Compound; Symmetry; Functional; Result
Sc₂TiInN; #123; DFT (PBEsol); "volume of the conventional unit cell (5 atoms) 81.12 Å³; volume per atom 16.22 Å³"
In3GaP4; Cm; r2SCAN meta-GGA; "conventional cell volume 388.8 Å³; number of formula units Z 2"